Calculated properties

tetragonal BaNb2As2 (I4/mmm) / r²SCAN / magnitude of the Nb quadrupole coupling constant: 49.4 MHz / highest nuclear quadrupole resonance frequency of niobium: 8.24 MHz / arsenic electric field gradient (Vzz): 1.69 ×10²¹ V/m² / asymmetry parameter η of the As EFG tensor: 0.00 / magnitude of the As quadrupole coupling constant: 12.7 MHz / highest nuclear quadrupole resonance frequency of arsenic: 6.35 MHz
cubic VAu3 (Pm-3m) / r2SCAN+rVV10 / maximum on-site magnetic moment: 2.70 μB / saturation magnetic polarisation Js: 0.00 T / unsigned degree of spin polarisation at EF: 0.00 % / magnetic energy difference ΔE = E_other − EFM (lowest-energy other order): -36.3 meV per magnetic atom
rhombohedral HoAu3Al7 (R-3c) / r²SCAN / nearest-neighbour bond length d(Au–Al): 2.57 angstrom / nearest-neighbour bond length d(Ho–Au): 3.22 angstrom
rhombohedral La2BCl (R-3m) / r²SCAN / formation energy: -1.04 eV/atom
fcc Ag(100) on a tetragonal MgSiAs2(110) substrate, fit 3 / r2SCAN+rVV10 (remark: this method failed a lab check: work of separation) / work of separation W_sep: 1.20 J m⁻²
SmZnSn (P63/mmc) / r²SCAN / elastic tensor component C11: 149 GPa / elastic tensor component C12: 43.7 GPa / elastic tensor component C13: 43.8 GPa / elastic tensor component C33: 84.6 GPa / elastic tensor component C44: 59.7 GPa
tetragonal Ti2V2Pd (I4/mmm) / r²SCAN / incompressibility: 167 GPa
cubic ordered CdTe0.25Se0.75 (P-43m), indium substituting for cadmium / HSE (remark: further charges may be stable) / (0/+) level relative to the valence band maximum: 1.41 eV / (0/+) level's depth below the conduction band minimum: 0.01 eV
tetragonal SrWO4 (P4/nbm), valence-band holes / r2SCAN+SOC / maximum PF/τ at 300 K: 31 ×10¹⁰ W/(m K² s) / maximum PF/τ at 600 K: 43 ×10¹⁰ W/(m K² s) / maximum PF/τ at 900 K: 45 ×10¹⁰ W/(m K² s)
orthorhombic SrAgAu2Ge (Imm2) / r²SCAN / real part of the dielectric function at 633 nm: -4.4 / imaginary part of the dielectric constant at a wavelength of 633 nm: 15
marcasite FeS2 (Pnnm) / r²SCAN / ρ: 4.93 g cm⁻³ / decomposition energy ΔEd (compound minus competing phases): -94 meV per atom / cohesive energy of the solid: 4.04 eV/atom; vs experiment: density = 4.9 g/cm³ (marcasite), cohesive energy = 3.92 eV per atom (marcasite)
orthorhombic LaGe5 (Immm), (001)-oriented surface, top layer a half layer of LaGe, then 2 Ge / r²SCAN / average surface stress (fxx + fyy)/2 (positive in tension): 0.1 N/m
rhombohedral Nd3Pt4 (R-3) / r²SCAN / product of resistivity and electron mean free path along the least favourable axis: 34.3 ×10⁻¹⁶ Ω m²
orthorhombic TaRh2 (Cmcm), biaxially strained by -2.4% in the (010) plane / GGA-PBEsol / lowest ω_opt(Γ) (< 0 if imaginary): 95.45 cm⁻¹
Yb2PdGe6 (Cmce) / r²SCAN / 400–700 nm absorption cross section per volume of a sphere in water in the small-particle limit: 11 μm²/μm³ / 700–1350 nm absorption cross section per volume of a sphere in water in the small-particle limit: 5.1 μm²/μm³
trigonal Ta2VSiC4 (P3m1) / DFT-LDA / DOS within ~0.2 eV of EF: 0.565 states/eV per atom